With r²SCAN, we obtain for Sr2In2Sn (C2/m) an orbital-resolved DOS at EF for Sr 4d (eV⁻¹ per Sr atom) of 0.26, an orbital-resolved DOS at EF for In 5s (eV⁻¹ per In atom) of 0.022, an orbital-resolved DOS at EF for In 5p (eV⁻¹ per In atom) of 0.31, an orbital-resolved DOS at EF for Sn 5s (eV⁻¹ per Sn atom) of 0.009 and an orbital-resolved DOS at EF for Sn 5p (eV⁻¹ per Sn atom) of 0.15.
Calculations on Ag16Al8ReB7Se32 (P-4) with HSEsol yield a theoretical band-gap energy of 1.4 eV.
Calculations on O1 P1 Sm1 Zn1 (R-3m) with r²SCAN yield a largest ωLO among the polar modes of 547 cm^-1.
Calculations on Sb at the S position (site 1 of 2) in Ir1 K1 S2 (R3m) (1 out of 14) with rVV10 (remark: doubtful: it includes the strain energy of another functional's geometry) yield a substitution energy of 2.3 eV.
Calculations on As1 Te2 Y3 (Immm) with r²SCAN+rVV10 yield a G-modulus of 40.1 GPa, an elastic modulus (E) of 101 GPa, a Poisson's coefficient ν of 0.26, a density ρ of 6.01 g/cc, an inverse volume compressibility of 70.6 GPa and a universal elastic anisotropy index of 1.4.
Calculations on Mn2 N8 Si5 (P2₁) with r²SCAN yield a heat of formation of -1.0 eV/atom.
With r²SCAN, we obtain for tricadmium silicate (P4₂/mcm) (remark: no self-trapped carrier was found) an electron self-trapping energy of 0.00 eV.
With HSE, we obtain for Ni at the Ti position in rutile (titanium dioxide) (remark: further charges may be stable) a zero-phonon transition energy for electron capture by the q = -1 defect of 2.61 eV, a reorganisation energy λ for electron capture by a centre of charge -1 of 1.10 eV, an average vibrational quantum for electron capture by a centre of charge -1 of 75 meV, a Huang–Rhys factor (lower bound) for electron capture in the -1 charge state of 14.6, a classical barrier for electron capture by multiphonon emission at a center of charge -1 of 0.51 eV and an emission peak energy for radiative electron capture in charge state -1 of 1.51 eV.
Calculations on Cu1 S1 Y3 (Pnma) with r²SCAN yield an orbital-resolved DOS at EF for Y 4d (eV⁻¹ per Y atom) of 0.62, an orbital-resolved DOS at EF for Cu 3d (eV⁻¹ per Cu atom) of 0.060 and an orbital-resolved DOS at EF for S 3p (eV⁻¹ per S atom) of 0.042.
With r²SCAN+U, we obtain for Cu2NiSiO5 (C2/m) (at 600 K) a lattice thermal conductivity κL in the a direction of 2.7 W/m·K, a lattice thermal conductivity κl in the b direction of 2.2 W/m·K and a lattice thermal conductivity κl in the c direction of 3.6 W/m·K.
With r²SCAN+U, we obtain for double perovskite Sr₂MnMoO₆ (P2₁/c) a density ρ of 5.46 g/cc and a decomposition energy ΔEd (compound minus competing phases) of -14 meV per atom. Experiment gives Sr2MnMoO6 ((NH4)3FeF6 type, Fm-3m) a density of 5.516 g/cm³ (X-ray density).
Calculations on Ge1 Rh2 Zr1 (Cmcm) with r²SCAN yield a principal component of the electric field gradient at the germanium site of 4.57 ×10²¹ V/m², a η of the EFG at Ge of 0.50, a Ge NQCC (absolute value) of 21.7 MHz and a highest ν_NQR(Ge) of 3.54 MHz.